DFT results

| Formula | Space group | Case | Theory | Result |
|---|---|---|---|---|
| Mg2S3Se2Zn3 | R3m | - | PET-OMat-S (machine-learned potential) | average lattice thermal conductivity at 300 K 8.237 W/(m·K); κ_lat ⊥ c at 300 K 9.647 W/(m·K); c-axis phonon thermal conductivity κph at T = 300 K 5.417 W/(m·K); average κL at 300 K (isotopically pure) 8.539 W/(m·K) |
| Al3AsSb2 | Imm2 | at 4.5 GPa | PET-OMat-S (machine-learned potential) | average lattice thermal conductivity at 300 K 30.38 W/(m·K); average κL at 300 K (isotopically pure) 30.87 W/(m·K) |
| Al5As3Sb2 | Imm2 | under biaxial strain of +3% in the (001) plane | PET-MAD-S 1.6 (machine-learned potential) | average lattice thermal conductivity at 300 K 29.92 W/(m·K); average κL at 300 K (isotopically pure) 30.42 W/(m·K) |